Compound	Space group	Functional	Cross-section at the first peak of the Li K edge by the Bethe-Salpeter equation [Mb]
LiBH₄	I4̄	the Bethe-Salpeter equation for an X-ray absorption spectrum (on r²SCAN's bands)	21.4